First-principles data

## Zn<sub>7</sub>Se<sub>6</sub>Te (space group Imm2)
GGA-PBEsol results
hole mass (harmonic mean over directions): 0.265 m_e
shear modulus (Hill average): 28.05 GPa
Young's modulus (Hill average): 73.18 GPa
Poisson's ratio (Hill average): 0.305
longitudinal speed of sound in a polycrystal: 4.284 km/s
transverse speed of sound in a polycrystal: 2.271 km/s

## MgZn<sub>2</sub>Se<sub>3</sub> (space group Cmc2<sub>1</sub>)
GGA-PBEsol results
hole mass (harmonic mean over directions): 0.336 m_e
shear modulus (Hill average): 21.84 GPa
Young's modulus (Hill average): 58.24 GPa
Poisson's ratio (Hill average): 0.334
longitudinal speed of sound in a polycrystal: 4.361 km/s

## Al<sub>6</sub>BP<sub>7</sub> (space group R3m)
GGA-PBEsol results
hole mass (harmonic mean over directions): 0.352 m_e

## Cd<sub>2</sub>BeSeTe<sub>2</sub> (space group P3m1)
EV93 results
hole mass (harmonic mean over directions): 0.322 m_e

## ordered Mg<sub>0.25</sub>Cd<sub>0.25</sub>Zn<sub>0.25</sub>Hg<sub>0.25</sub>Te (space group Pmm2), +1% uniaxial strain parallel to [010]
mBJ results
hole mass (harmonic mean over directions): 0.340 m_e

## BaSnO<sub>2</sub> (space group Pmmn)
BEEF-vdW results
hole mass (harmonic mean over directions): 2.098 m_e

## ordered Hf<sub>0.8</sub>Zr<sub>0.2</sub>S<sub>0.2</sub>Se<sub>1.8</sub> (space group Cm)
r2SCAN+D3(BJ) results
hole mass (harmonic mean over directions): 0.567 m_e
energy of mixing from Hf5SSe9 and Zr5SSe9 in the Cm structure: 1.565 meV/atom

## MgPSe<sub>3</sub> (space group R-3), ultrathin sheet, layer count 2
r2SCAN+D3(BJ) results
hole mass (harmonic mean over directions): 0.564 m_e

## C<sub>26</sub>H<sub>26</sub>Br<sub>2</sub>N<sub>2</sub>Te<sub>3</sub> (space group P-1)
HSE06+D3(BJ) results
remark: doubtful
hole mass (harmonic mean over directions): 3.666 m_e

## ordered In<sub>0.5</sub>Al<sub>0.5</sub>O (space group Cm)
TM results
hole mass (harmonic mean over directions): 0.707 m_e

## ordered BeSn<sub>0.5</sub>Ge<sub>0.5</sub>P<sub>0.5</sub>As<sub>1.5</sub> (space group P1), under 1 GPa pressure
GGA-PBEsol results
hole mass (harmonic mean over directions): 0.196 m_e

## Ca<sub>4</sub>PAsI<sub>2</sub> (space group P2/m)
r2SCAN meta-GGA results
hole mass (harmonic mean over directions): 0.723 m_e
shear modulus (Hill average): 22.55 GPa
Young's modulus (Hill average): 55.69 GPa
Poisson's ratio (Hill average): 0.235
longitudinal speed of sound in a polycrystal: 4.279 km/s
transverse speed of sound in a polycrystal: 2.519 km/s